Q: What does r2SCAN+rVV10 with HSE06 band edges give for P21/c TaON(100) on Fm-3m ZrO2(110)?
A: The VBO (film − the substrate) is -0.55 eV and the CBO (film − the substrate) is -2.47 eV.

Task: estimate the r2SCAN+rVV10 with HSE06 band edges result for CdSnAs2(110) [I-42d]/InGaAs2(112) [P-4m2] [zincblende (110)], lattice match 3 (remark: not checked against measurements).
Answer: VBO (film − the substrate) 0.00 eV and CBO (film − the substrate) -0.37 eV

Task: estimate the r2SCAN+rVV10 with HSE06 band edges result for CuAlSe2(110) [I-42d]/CuBr(110) [F-43m] (remark: this method missed its lab check).
Answer: VBO (film − the substrate) 0.03 eV and CBO (film − the substrate) 0.15 eV

Task: estimate the r2SCAN+rVV10 with HSE06 band edges result for NiSi3P4(102) [I-42m]/ZnS(110) [F-43m].
Answer: VBO (film − the substrate) 1.93 eV and CBO (film − the substrate) -0.56 eV

Task: estimate the r2SCAN+rVV10 with HSE06 band edges result for Cu2CdSnS4(001) [I-42m]/RbI(100) [Fm-3m].
Answer: VBO (film − the substrate) 0.95 eV and CBO (film − the substrate) -2.59 eV

Q: What does r2SCAN+rVV10 with HSE06 band edges give for Fm-3m Mg2Ge(110) on F-43m ScPdSb(110)?
A: The VBO (film − the substrate) is -0.53 eV and the CBO (film − the substrate) is -0.51 eV.

Task: estimate the r2SCAN+rVV10 with HSE06 band edges result for TiS3(001) [P21/m]/MgF2(100) [P42/mnm].
Answer: VBO (film − the substrate) 5.86 eV and CBO (film − the substrate) -2.69 eV

Q: What does r2SCAN+rVV10 with HSE06 band edges give for CdS(10-10) [P63mc]/SnO2(110) [P42/mnm]?
A: The VBO (film − the substrate) is 1.43 eV and the CBO (film − the substrate) is 0.771 eV.

Q: What does r2SCAN+rVV10 with HSE06 band edges give for ZnTe(110) [F-43m]/HfO2(10-1) [P21/c]?
A: The VBO (film − the substrate) is 2.33 eV and the CBO (film − the substrate) is -1.30 eV.

Q: What does r2SCAN+rVV10 with HSE06 band edges give for ZrOS(100) [P213]/Ba2ZnO3(001) [C2/c]?
A: The VBO (film − the substrate) is 0.73 eV and the CBO (film − the substrate) is -0.26 eV.

Q: What does r2SCAN+rVV10 with HSE06 band edges give for LaNbO4(22-1) [C2/c]/YOF(01-12) [R-3m], lattice match 2?
A: The VBO (film − the substrate) is 0.167 eV and the CBO (film − the substrate) is -1.23 eV.

Task: estimate the r2SCAN+rVV10 with HSE06 band edges result for NaI(110) [Fm-3m]/MoSe2(0001) [P63/mmc].
Answer: VBO (film − the substrate) -0.594 eV and CBO (film − the substrate) 2.47 eV

Q: What does HSE06 hybrid DFT give for F-43m ZnTe(110) on I-42d CdSnAs2(110) (remark: not checked against measurements)?
A: The VBO (film − the substrate) is -0.19 eV and the CBO (film − the substrate) is 1.66 eV.

Q: What does r2SCAN+rVV10 with HSE06 band edges give for Nb2O5(100) [C2/c]/BeSiN2(100) [Pna21]?
A: The VBO (film − the substrate) is -0.99 eV and the CBO (film − the substrate) is -3.39 eV.

Q: What does r2SCAN+rVV10 with HSE06 band edges give for Fm-3m NaBr(100) on I-4 InPS4(100)?
A: The VBO (film − the substrate) is 0.467 eV and the CBO (film − the substrate) is 2.34 eV.

Q: What does r2SCAN+rVV10 with HSE06 band edges give for CuInS2(110) [I-42d]/CeO2(110) [Fm-3m]?
A: The VBO (film − the substrate) is 2.07 eV and the CBO (film − the substrate) is -0.22 eV.